Computed values

Within DFT-PBEsol, −2.5%-strained 3C-SiC(111) with 66.7% Br and 33.3% Cl coverage on its Si face is found to have a grafting reaction energy of 0.166 eV per site.